cubic PbS(110)/cubic Cu3VS4(110)
functional: r2SCAN+rVV10
ideal work of separation: 0.835 J m-2
minimum atom–atom distance between film and substrate: 2.17 Å
dipole potential step across the interface: -0.325 eV

Heusler Ru2MnGa (space group Fm-3m)
functional: DFT-r2SCAN
volume per atom: 13 Å³/atom

tetragonal Co4Ag3 (space group I4/mmm)
functional: PET-OMat-S (machine-learned potential)
remark: without LO-TO splitting
highest optical phonon frequency at Γ: 244 cm-1

ZnWO4 (space group C2/c)
functional: r2SCAN+rVV10 and r2SCAN
strongest IR peak position: 603 cm-1
band strength A of the most intense IR absorption: 1494 km/mol
summed IR intensity ΣI_IR: 4825 km/mol
highest LO frequency of the IR-active modes: 933 cm-1

monoclinic Ba2NiP2 (space group C2/m)
functional: r2SCAN+rVV10
small-sphere absorption in water over the 400–700 nm range: 16 μm²/μm³
small-sphere absorption in water over the 700–1350 nm range: 7.1 μm²/μm³

C7H12Li2O11S (space group P-1)
functional: DFT-r2SCAN
non-SOC r2SCAN band gap: 2.92 eV

rhombohedral LaY2Rh9 (space group R-3m)
functional: DFT-r2SCAN
bare plasma frequency ωpl: 3.76 eV
r.m.s. Fermi speed: 3.23 ×10⁵ m/s
ρ0 × λ: 12.1 ×10⁻¹⁶ Ω m²
ωp,min: 3.18 eV
maximum plasma energy ħω_p: 4.02 eV
figure of merit ρλ along the optimal transport axis: 11.2 ×10⁻¹⁶ Ω m²

Ti8PtAg3 (space group P4/mmm)
functional: DFT-r2SCAN
shortest Ti–Pt bond length: 2.73 Å
Ti–Ti nearest-neighbor distance: 2.79 Å
shortest Ti–Ag bond length: 2.89 Å

Zn(0001) on TiSi(001) (FeB structure)
functional: r2SCAN+rVV10
ideal work of separation: 2.01 J m-2
work of adhesion (limited to the metal's work of cohesion): 1.15 J m-2
contact angle θ: 0 degrees
interface spacing: 1.89 Å

hexagonal BaIr2 (space group P6/mmm)
functional: DFT-r2SCAN
bulk resistivity times mean free path along the axis where the product is largest: 145 ×10⁻¹⁶ Ω m²

Mg2YSiGe (space group Cmme), 2 + 2 superlattice
functional: DFT-r2SCAN
density ρ: 3.863 g/cm³
average nearest-neighbor distance ⟨dNN⟩: 2.675 Å
a: 5.923 Å
lattice constant b: 11.67 Å
cell length c: 11.85 Å
Ge–neighbour distance averaged over the 5 closest atoms: 2.651 Å

monoclinic RaSr4Se5 (space group C2/m)
functional: DFT-HSE06
calculated band-gap energy: 3.0 eV